First-principles data

With PBEsol, we obtain for Ti2W8Fe5 intermetallic (#136) a max. atomic moment of 1.05 Bohr magnetons, a spontaneous magnetization of 0.00 T, an absolute DOS spin polarization at E_F of 0.00 % and a magnetic energy difference ΔE = E_other − E_FM (lowest-energy other order) of -8 meV per magnetic atom.